W3VCN (Imm2), +3% biaxial strain in the (010) plane by r2SCAN => lowest optical phonon at the zone centre (negative if imaginary) 71.13 cm⁻¹
ordered Hf0.5Zr0.5S2 (C2/c, No. 15), two-dimensional crystal, N = 2 layers by r2SCAN+D3(BJ) => cleavage energy 0.4 J/m²
ordered Hf0.5Zr0.5O2 (P21/c, No. 14), at T = 600 K by r2SCAN => lattice thermal conductivity within one 100 nm grain (a) 5.0 W/(m K), lattice thermal conductivity within one 100 nm grain (b) 4.5 W/(m K), lattice thermal conductivity within one 100 nm grain (c) 5.5 W/(m K)
CeIrGaH (P4/nmm) by r2SCAN => site moments (Ce) 0.76 μB, site moments (Ir) -0.05 μB
sinoite (Si2N2O), O vacancy defect by HSE06 => metastable transition level above valence band (+2/+1) 1.67 eV, metastable transition level below conduction band (+2/+1) 4.93 eV, metastable transition level above valence band (+1/0) 0.99 eV, metastable transition level below conduction band (+1/0) 5.62 eV
NiPt3Ge4 (Pm) by r2SCAN => shear modulus 63.8 GPa, Young's modulus 168 GPa, Poisson ratio 0.32, density 12.4 g/cm³, hydrostatic bulk modulus 156 GPa, universal anisotropy index 0.34
D03 Ta3W by Eliashberg theory (on r2SCAN's linear response, with PBEsol's spin-orbit correction) => Sommerfeld coefficient γ in r2SCAN, with any correction for spin-orbit coupling 15.63 mJ/(mol K²), superconducting temperature by anisotropic Eliashberg theory in r2SCAN, with any correction for spin-orbit coupling 3.1 K, electron-phonon coupling λ 0.64, superconducting temperature by isotropic Eliashberg theory 3.0 K, spread of the superconducting gap over the Fermi surface in r2SCAN, with any correction for spin-orbit coupling 28 %, London penetration depth without defects in r2SCAN, with any correction for spin-orbit coupling 31 nm
La6N5 (C2/m) by r2SCAN => elastic constant (C11) 161 GPa, elastic constant (C12) 52.0 GPa, elastic constant (C13) 56.2 GPa, elastic constant (C22) 167 GPa, elastic constant (C23) 55.3 GPa, elastic constant (C33) 170 GPa
SrPdIn6 (P4/mmm, No. 123) by r2SCAN => resistivity times mean free path along worst axis 28.1 ×10⁻¹⁶ Ω m²
Mg3In2Sn (Cmmm, No. 65) by r2SCAN => mean Bader basin volume (Mg) 8.1 Å³, mean Bader basin volume (In) 37.1 Å³, mean Bader basin volume (Sn) 41.4 Å³
BaBi2Ta2O9 (Cmc21, No. 36) by r2SCAN => formation energy -2.6 eV per atom
Ge2SeS (R3m) by r2SCAN+SOC (remark: The undoped crystal's own electrons and holes change the coefficient by 10 μV/K or more up to 10¹⁹ per cm³ at 600 K and up to 10²⁰ at 900 K, and the second set's often at heavier doping and lower temperature too. Those values, of which some even have their sign reversed, hang on the gap, and on giving electrons and holes the same relaxation time. r2SCAN usually makes a gap too narrow. HSE06 gives these bands a gap of 0.64 eV) => undoped Seebeck coefficient with scattering by density of states (600 K) 90 μV/K, undoped Seebeck coefficient with scattering by density of states (900 K) 88 μV/K
Ca2Ga2SiO6(OH)2 (I-42m) by r2SCAN => Frohlich coupling (hole) 12, Frohlich coupling (electron) 2.1
CdHg2Te3(110) surface (F222, No. 22), thickness t = 7.5 Å by r2SCAN => surface energy 0.0 J/m²
Sc4Te4Se (C2/m, No. 12) by the bands' velocities (r2SCAN, with PBEsol's spin-orbit correction) => plasma energy in r2SCAN, with any correction for spin-orbit coupling 2.75 eV
Sr4AsPBr2 (P2/m, No. 10), at T = 300 K by r2SCAN+rVV10 => frequency below which heat is carried (50%) 51 cm-1, frequency below which heat is carried (90%) 121 cm-1
LaPd4Pt2 (I4/mmm) by r2SCAN => width of hyperbolic range 0.00 eV, mean interband ε2 from 800 to 2500 nm 32
RbFePdF6 (P312, No. 149) by r2SCAN+U => energy above hull 37 meV/atom, density 3.77 g/cm³
Bi2GeO5 (Cmc21, No. 36), single Bi ↔ Ge site swap, charge: 0 by r2SCAN => energy to exchange two nearby atoms 1.84 eV
HoRh2P2 (P4/nmm, No. 129) by r2SCAN => shear modulus 59 GPa, Young's modulus 160 GPa
AgSb4Se7 (P-3m1, No. 164) by r2SCAN+rVV10 => states at the Fermi level per eV per atom of its element (Ag 4d) 0.26, states at the Fermi level per eV per atom of its element (Sb 5s) 0.14, states at the Fermi level per eV per atom of its element (Sb 5p) 0.039, states at the Fermi level per eV per atom of its element (Se 4p) 0.36
AlTiW2O8 (P-1, No. 2) by r2SCAN+U => mean Bader charge (Al) 2.60 e, mean Bader charge (Ti) 2.38 e, mean Bader charge (W) 2.73 e, mean Bader charge (O) -1.30 e
FePO4 (C2, No. 5) by PBEsol (remark: doubtful) => hole mass (harmonic mean over directions) 4.005 m_e
K2NaUSe4 (P2/m, No. 10) by r2SCAN+rVV10 => electron mass (along b) 3.3 m_e, electron mass (at 9° from the normal to the bc plane) 35 m_e